{"compound": "cotunnite-type CaH2", "system": "300 K", "method": "r2SCAN", "lattice contribution to the thermal conductivity parallel to a [W m-1 K-1]": 13, "lattice thermal conductivity along [010] [W m-1 K-1]": 15, "c-axis lattice thermal conductivity [W m-1 K-1]": 13}